1. Au3Fe (P4/mmm, no. 123): r²SCAN + spin-orbit coupling magnetocrystalline anisotropy constant 0.94 MJ/m³, magnetic anisotropy energy (MAE) 0.38 meV per magnetic atom
2. C12H8FeMoN2O4 (P2_1/m, no. 11): r²SCAN + spin-orbit coupling magnetocrystalline anisotropy constant 0.56 MJ/m³, magnetic anisotropy energy (MAE) 0.99 meV per magnetic atom, spin magnetisation 0.16 T
3. Co4CrMn (C2/m, no. 12): r²SCAN + spin-orbit coupling magnetocrystalline anisotropy constant 1.00 MJ/m³, magnetic anisotropy energy (MAE) 0.073 meV per magnetic atom, anisotropy field 2.3 T, magnetic hardness parameter κ 1.03, theoretical (BH)_max 237 kJ/m³, spin magnetisation 1.09 T
4. MnPd4Sn (C2/m, no. 12): r²SCAN + spin-orbit coupling magnetocrystalline anisotropy constant 0.35 MJ/m³, magnetic anisotropy energy (MAE) 0.20 meV per magnetic atom
5. RhPd2Pt2 (C2/m): r²SCAN + spin-orbit coupling magnetocrystalline anisotropy constant 3.44 MJ/m³, magnetic anisotropy energy (MAE) 1.6 meV per magnetic atom, anisotropy field 20 T, magnetic hardness parameter κ 4.86, theoretical (BH)_max 36 kJ/m³, spin magnetisation 0.43 T
6. Ba4Mn3HfO12 (R-3m): r²SCAN + spin-orbit coupling magnetocrystalline anisotropy constant -0.18 MJ/m³, magnetic anisotropy energy (MAE) -0.098 meV per magnetic atom
7. AlCFeV (P-3m1, no. 164): r²SCAN + spin-orbit coupling magnetocrystalline anisotropy constant -0.82 MJ/m³, magnetic anisotropy energy (MAE) -0.23 meV per magnetic atom
8. FeRh2Ti3 (Cmmm, no. 65): r²SCAN + spin-orbit coupling magnetocrystalline anisotropy constant 0.13 MJ/m³, magnetic anisotropy energy (MAE) 0.071 meV per magnetic atom, spin magnetisation 0.15 T
9. AsCCr2 (P6_3/mmc, no. 194): r²SCAN + spin-orbit coupling magnetocrystalline anisotropy constant -0.29 MJ/m³, magnetic anisotropy energy (MAE) -0.043 meV per magnetic atom
10. CCaCuFe (P4/nmm, no. 129): r²SCAN + spin-orbit coupling magnetocrystalline anisotropy constant -0.12 MJ/m³, magnetic anisotropy energy (MAE) -0.043 meV per magnetic atom
11. MnSe5Sn4 (I4, no. 79): r²SCAN + spin-orbit coupling magnetocrystalline anisotropy constant 0.0037 MJ/m³, magnetic anisotropy energy (MAE) 0.0060 meV per magnetic atom
12. FeCoAlSi (F-43m): r²SCAN + spin-orbit coupling magnetocrystalline anisotropy constant 0.16 MJ/m³, magnetic anisotropy energy (MAE) 0.042 meV per magnetic atom
13. In5MnPd6 (Cmmm, no. 65): r²SCAN + spin-orbit coupling magnetocrystalline anisotropy constant 0.051 MJ/m³, magnetic anisotropy energy (MAE) 0.065 meV per magnetic atom, anisotropy field 0.50 T, magnetic hardness parameter κ 0.99, theoretical (BH)_max 13 kJ/m³, spin magnetisation 0.26 T
14. CrF6Ra2 (Cmce, no. 64): r²SCAN + spin-orbit coupling magnetocrystalline anisotropy constant 0.22 MJ/m³, magnetic anisotropy energy (MAE) 0.21 meV per magnetic atom, anisotropy field 1.8 T, magnetic hardness parameter κ 1.70, theoretical (BH)_max 19 kJ/m³, spin magnetisation 0.31 T
15. FeGa3Ge2Hf3 (P-62m, no. 189): r²SCAN + spin-orbit coupling magnetocrystalline anisotropy constant 0.34 MJ/m³, magnetic anisotropy energy (MAE) 0.31 meV per magnetic atom
16. AlCr2O7Sr2Y (Ima2, no. 46): r²SCAN + spin-orbit coupling magnetocrystalline anisotropy constant 0.39 MJ/m³, magnetic anisotropy energy (MAE) 0.21 meV per magnetic atom
17. Ni2Pd (Pnma, no. 62): r²SCAN + spin-orbit coupling magnetocrystalline anisotropy constant 0.85 MJ/m³, magnetic anisotropy energy (MAE) 0.097 meV per magnetic atom, anisotropy field 3.6 T, magnetic hardness parameter κ 1.75, theoretical (BH)_max 70 kJ/m³, spin magnetisation 0.59 T
18. FeNaO7P2-II: r²SCAN + spin-orbit coupling magnetocrystalline anisotropy constant 0.029 MJ/m³, magnetic anisotropy energy (MAE) 0.024 meV per magnetic atom
19. MoCr2Pt8 (C2/m): r²SCAN + spin-orbit coupling magnetocrystalline anisotropy constant 5.54 MJ/m³, magnetic anisotropy energy (MAE) 2.8 meV per magnetic atom
20. C7H5MnNO5 (P2_1/c, no. 14): r²SCAN + spin-orbit coupling magnetocrystalline anisotropy constant 0.012 MJ/m³, magnetic anisotropy energy (MAE) 0.014 meV per magnetic atom
21. CoCrSe4 (C2/m, no. 12): r²SCAN + spin-orbit coupling magnetocrystalline anisotropy constant 0.18 MJ/m³, magnetic anisotropy energy (MAE) 0.13 meV per magnetic atom, anisotropy field 1.8 T, magnetic hardness parameter κ 1.90, theoretical (BH)_max 12 kJ/m³, spin magnetisation 0.25 T
22. Ca2MnTaO6 (P-1): r²SCAN + spin-orbit coupling magnetocrystalline anisotropy constant 1.32 MJ/m³, magnetic anisotropy energy (MAE) 0.97 meV per magnetic atom
23. TaV3Te8 (P-6m2): r²SCAN + spin-orbit coupling magnetocrystalline anisotropy constant -5.50 MJ/m³, magnetic anisotropy energy (MAE) -2.7 meV per magnetic atom, spin magnetisation 0.06 T
24. Mg2Mn3O8 (R-3m, no. 166): r²SCAN + spin-orbit coupling magnetocrystalline anisotropy constant 0.12 MJ/m³, magnetic anisotropy energy (MAE) 0.034 meV per magnetic atom, spin magnetisation 0.79 T